{"compound": "BiSb3Te6", "space_group": "R3m", "method": "HSE06 with spin–orbit coupling", "hole effective mass along the heaviest direction [m_e]": 0.30, "effective hole mass for density of states calculations [m_e]": 0.53, "valence band effective density of states N_v at room temperature [cm^-3]": 9.8e+18}
{"compound": "AgCu2SbSe4", "space_group": "I-42m", "method": "HSE06 with spin–orbit coupling", "hole effective mass along the heaviest direction [m_e]": 0.65, "effective hole mass for density of states calculations [m_e]": 0.61, "valence band effective density of states N_v at room temperature [cm^-3]": 1.2e+19}